When orthorhombic TiNbO4 [Cmmm] is calculated with MACE-MPA-0 (machine-learned potential), the unit-cell volume (12 atoms) is 138.3 Å³.